DFT results

We ran r2SCAN+rVV10 on melt-quenched amorphous Si0.9P0.1O2.05 (remark: a learned potential made the glass) and found that its density is 2.302 g/cc, its modulus of elasticity is 71.243 GPa, its mean cation coordination number is 4.020, its bond length averaged over all bonds is 1.613 angstrom and its per-atom formation energy is -2.891 eV/atom.